{"compound": "Mg2Pd3In3", "space_group": "P63/mcm", "method": "r2SCAN", "unit-cell volume (16 atoms) [Å³]": 296.6}